Simulation summary

DFT (r2SCAN) predicts that CsSmMo2O8 (space group P-3m1, No. 164) has an electron mass m* in the basal (ab) plane of 1.1 m0 and an electron effective mass along c of 4.9 m0.
r²SCAN+rVV10 predicts that Y2PdTe (space group R-3m, No. 166) has an Y 4d partial density of states at the Fermi level per eV per Y atom of 0.90, a Pd 4d partial density of states at the Fermi level per eV per Pd atom of 0.051, a Te 5s partial density of states at the Fermi level per eV per Te atom of 0.010 and a Te 5p partial density of states at the Fermi level per eV per Te atom of 0.098.
DFT (r2SCAN) gives La2Ni3Cu (space group Fmmm, No. 69) a shear modulus μ of 21.5 GPa, a tensile modulus of 59.5 GPa, a ν of 0.39, a ρ of 7.35 g/cc, a modulus of hydrostatic compression of 84.4 GPa and a universal elastic anisotropy index of 0.23.
DFT (r2SCAN) predicts that PrRh2Ge2 (space group I4/mmm, No. 139) has a bulk modulus B_0 of 131 GPa.
r²SCAN shifted to the HSE06 gap gives TbErCF2 (space group P3m1, No. 156) a refractive index for 589 nm light polarised normal to the c axis of 3.52 and a refractive index along the c axis at 589 nm of 2.53.
DFT (r2SCAN) gives LaNi2Ga (space group Pmma, No. 51) a ratio of absorption cross-section to particle volume for a small sphere suspended in water at wavelengths of 400 to 700 nm of 18 μm²/μm³ and a ratio of absorption cross-section to particle volume for a small sphere suspended in water at wavelengths of 700 to 1350 nm of 5.3 μm²/μm³.
HSE06 + SOC predicts that holes in the valence band of SbS (space group P-3m1, No. 164) has a Seebeck coefficient (1e+18 cm⁻³ doping, 600 K) of -32 μV/K, a Seebeck coefficient (1e+19 cm⁻³ doping, 600 K) of -23 μV/K, a Seebeck coefficient (1e+20 cm⁻³ doping, 600 K) of 62 μV/K and a Seebeck coefficient (1e+21 cm⁻³ doping, 600 K) of 25 μV/K.
DFT (r2SCAN) predicts that Zn3WN4 (space group Pmn21, No. 31) has an electron Fröhlich parameter α_e of 1.05, an electron polaron binding energy E_p of 71 meV, an electron polaron effective mass of 1.0 m0, a Fröhlich coupling constant α for holes of 1.36, a hole polaron stabilization energy of 92 meV and a polaron-renormalised hole mass of 1.8 m0.